{"compound": "tetragonal Ga2Pt2Ba", "space_group": "I4/mmm", "system": "non-spin-polarized", "method": "DFT (r2SCAN)", "crystal density [g/cm³]": 10.20, "cohesive energy [eV per atom]": 4.64, "DOS at EF [per eV per atom]": 0.48}
{"compound": "orthorhombic AlCo", "space_group": "Pmm2", "system": "space group Pmm2 prior to optimization", "method": "DFT (PBE)", "cell volume per atom [Å^3/atom]": 12.2}
{"compound": "CsCl-type RuSi", "system": "uniaxial [110] strain of -1.5%", "method": "DFT (PBE)", "E_strained − E_unstrained [meV per atom]": 1.744, "uniaxial stress (tension positive) [GPa]": -3.316}
{"compound": "monoclinic NbMg2N3", "space_group": "Cc", "method": "DFT (r2SCAN)", "ε_elec from r2SCAN": 7.52}
{"compound": "orthorhombic W2TaB4", "space_group": "Immm", "method": "DFT (PBE)", "crystal density [g/cm³]": 14.13, "signed distance to the hull of all other phases (positive above) [meV per atom]": 7, "cohesive energy [eV per atom]": 7.62, "DOS at EF [per eV per atom]": 0.32}
{"compound": "rhombohedral OsFe5Ni2O12", "space_group": "R32", "method": "r2SCAN+U", "max. atomic moment [Bohr magnetons]": 3.92}
{"compound": "rock-salt CaSe", "method": "DFT (LDA)", "me* [m₀]": 0.35}
{"compound": "monoclinic Be7Te5Se2", "space_group": "P21", "method": "hybrid DFT (HSE06)", "magnetic moment per atom [μB per atom]": 0.00}
{"compound": "orthorhombic PbCsCl3", "space_group": "Imma", "experiment": "PbCsCl3 (cubic perovskite, Pm-3m): density = 4.168 g/cm³ (323 K, X-ray)", "method": "r2SCAN+rVV10", "crystal density [g/cm³]": 4.26, "signed distance to the hull of all other phases (positive above) [meV per atom]": 14, "cohesive energy [eV per atom]": 3.39}
{"compound": "Th2RhAu", "space_group": "P21/m", "method": "DFT (r2SCAN)", "crystal density [g/cm³]": 12.72, "signed distance to the hull of all other phases (positive above) [meV per atom]": 5, "cohesive energy [eV per atom]": 6.02, "DOS at EF [per eV per atom]": 0.83}
{"compound": "orthorhombic NbScSi2", "space_group": "Pmc21", "method": "DFT (PBE)", "electronic density of states near the Fermi level (within about 0.2 eV) [states/eV per atom]": 0.267}
{"compound": "tetragonal ordered Ge0.8Sn0.2", "space_group": "I-4m2", "method": "GFN1-xTB (tight binding)", "minimum optical phonon frequency ω_min at the Γ point (imaginary modes negative) [cm^-1]": 28.77}
{"compound": "InN", "system": "at p = 4.5 GPa", "experiment": "InN (wurtzite, P63mc): electron mobility = 3200 cm²/(V s) (298 K, low doping); InN (wurtzite, P63mc) at ambient pressure: electron mobility = 3200 cm²/(V s), hole mobility = 30 cm²/(V s) (300 K)", "method": "PBEsol on HSE06 bands + SOC", "isotropic average of the electron mobility at room temperature [cm²/Vs]": 3863, "electron mobility perpendicular to the c axis at room temperature [cm²/Vs]": 4210, "mobility of electrons parallel to the c axis at room temperature [cm²/Vs]": 3168, "μp at room temperature (isotropic average) [cm²/Vs]": 52.78, "μh in the basal plane at room temperature [cm²/Vs]": 59.61, "c-axis hole mobility at room temperature [cm²/Vs]": 39.12}
{"compound": "trigonal AlInScN3", "space_group": "P3m1", "method": "PET-OMAD-S (machine-learned potential)", "cell volume per atom [Å^3/atom]": 10.7}
{"compound": "orthorhombic Hg2CdMgTe4", "space_group": "Pmm2", "system": "uniaxial [001] strain of +0.75%", "method": "PET-MAD-S 1.6+D3(BJ) (machine-learned potential)", "cell volume per atom [Å^3/atom]": 34.3}
{"compound": "Gd2S3-type Sc2O3", "space_group": "Pnma", "experiment": "Sc2O3 (Ia-3): cohesive energy = 7.07 eV per atom (heats of formation); Sc2O3 (cubic, Ia-3): density = 3.86 g/cm³ (293 K)", "method": "DFT (r2SCAN)", "crystal density [g/cm³]": 4.44, "signed distance to the hull of all other phases (positive above) [meV per atom]": 151, "cohesive energy [eV per atom]": 7.02}